HSE06 predicts that Ta2Nb (I4/mmm) has a unit cell volume (6 atoms) of 108.2 Å³. rigid-ion Morse (force field) gives MnGeO3 ilmenite a unit cell volume (hexagonal axes, 30 atoms) of 316.0 Å³.